ordered ZnS₀.₅Te₀.₅ (R3m, No. 160)
functional: DFT (PBEsol)
cell volume (hexagonal axes, 24 atoms): 562.2 Å³

Cd₂PCl (P3m1, No. 156)
functional: DFT (r2SCAN)
cell volume: 112.2 Å³
number of formula units Z: 1

AlGaSe₂ (Cm, No. 8)
functional: rVV10
cell volume: 619.2 Å³
number of formula units Z: 6

TaO₂(ClO₂) (P2₁, No. 4)
functional: DFT (PBEsol)
cell volume: 175.2 Å³
number of formula units Z: 2

AlCu (R-3m)
functional: PET-MAD-S 1.6 (machine-learned potential)
cell volume (hexagonal axes, 6 atoms): 80.23 Å³
volume per atom: 13.37 Å³

ordered Sc₀.₆Ga₀.₂Al₀.₂N (R3m, No. 160)
functional: PET-OMat-S (machine-learned potential)
cell volume (hexagonal axes, 30 atoms): 398.0 Å³

Sc₄IrIn₃ (P4/mmm, No. 123)
functional: r²SCAN+rVV10
cell volume (8 atoms): 165.4 Å³
volume per atom: 20.67 Å³

Au₄Cu₂ZrPbTe₈ (Amm2, No. 38)
functional: HSEsol
cell volume: 950.8 Å³
number of formula units Z: 2

1T-SnSe₂ (P3̄m1, No. 164)
functional: SevenNet-l3i5+D3(BJ) (machine-learned potential)
cell volume (Z = 1): 78.60 Å³
volume per atom: 26.20 Å³

TaNbO₅ (I4mm, No. 107)
functional: DFT (r2SCAN)
cell volume (Z = 2): 264.0 Å³

Nb₄ReN₃H₂ (P6̄m2, No. 187)
functional: DFT (r2SCAN)
cell volume (Z = 1): 101.0 Å³

RhIrCu₂ (R3m, No. 160)
functional: DFT (r2SCAN)
cell volume (hexagonal axes): 155.4 Å³
number of formula units Z: 3
volume per atom: 12.95 Å³

NaSr2Ca2B3N6 (Fmmm)
functional: DFT (PBEsol)
cell volume: 784.4 Å³
number of formula units Z: 4

CaTi2SnO6 (Pmc21)
functional: DFT (r2SCAN)
cell volume (Z = 2): 238.8 Å³
volume per atom: 11.94 Å³

TaRuCoNi (Pmmm, No. 47)
functional: SOGGA
cell volume: 50.27 Å³
number of formula units Z: 1

NdIr₂ (Fd3̄m, No. 227)
functional: AM05
cell volume (24 atoms): 435.1 Å³

Ni₄AuZn₃ (Pmma, No. 51)
functional: DFT (r2SCAN)
cell volume: 195.7 Å³
number of atoms in the cell: 16
volume per atom: 12.23 Å³

Pd₈In₂Po (P4/mmm, No. 123)
functional: DFT (r2SCAN)
cell volume: 191.4 Å³
number of formula units Z: 1
volume per atom: 17.40 Å³

Pb₅Se₃Te₂ (R3̄m, No. 166)
functional: DFT (PBEsol)
cell volume (hexagonal axes): 909.1 Å³
number of formula units Z: 3
volume per atom: 30.30 Å³

Zn₄TeSSe₂ (Cm, No. 8)
functional: Stillinger-Weber (force field)
cell volume: 754.1 Å³
number of formula units Z: 4

Ge₄Re₃Te₃ (Im3̄m, No. 229)
functional: r²SCAN+rVV10
cell volume: 760.0 Å³
number of atoms in the cell: 40
volume per atom: 19.00 Å³

Cd₂Si₂SbP₃ (C2, No. 5)
functional: r²SCAN+rVV10
cell volume: 368.0 Å³
number of formula units Z: 2

SrMn₂NiAs₂ (P2/c, No. 13)
functional: DFT (r2SCAN)
cell volume: 225.7 Å³
number of formula units Z: 2

MoAg2 (R-3m)
functional: DFT (PBEsol)
cell volume (hexagonal axes): 144.5 Å³
number of formula units Z: 3
volume per atom: 16.06 Å³